DFT (r2SCAN) run on lonsdaleite Si finished: cell volume V = 80.45 Å³, number of atoms in the cell = 4
r²SCAN+rVV10 run on Au2ISb (#12) finished: cell volume = 4408 Å³, number of formula units Z = 40
SevenNet-l3i5 (machine-learned potential) run on wurtzite ZnTe (P63mc) finished: volume of the conventional unit cell (4 atoms) = 118.7 Å³
DFT (PBE) run on marcasite-type CoSe2 finished: cell volume V = 103.6 Å³, number of formula units Z = 2, volume per atom = 17.27 Å³